Calculated properties

| crystal | symmetry | functional | result |
|---|---|---|---|
| RhPb2 | I4/mcm | r2SCAN meta-GGA | product of resistivity and electron mean free path along the least favourable axis 20.7 ×10⁻¹⁶ Ω m² |
| Hf2TiNi2Pd2P4 | Pm | r2SCAN meta-GGA | product of resistivity and electron mean free path along the least favourable axis 203 ×10⁻¹⁶ Ω m² |
| YCu3Zn2 | P6/mmm | r2SCAN meta-GGA | product of resistivity and electron mean free path along the least favourable axis 12.4 ×10⁻¹⁶ Ω m² |
| Zr3Fe2In3 | P-62m | r2SCAN meta-GGA | product of resistivity and electron mean free path along the least favourable axis 42.5 ×10⁻¹⁶ Ω m²; spin polarization of the current 42 % |